formula & symmetry & method & NN Ge–Cl separation [angstrom] & NN Hg–Cl separation [angstrom] & NN K–Cl separation [angstrom] \\
\hline
HgK$_2$GeCl$_6$ & R3 & r2SCAN+rVV10 & 2.60 & 2.64 & 3.11 \\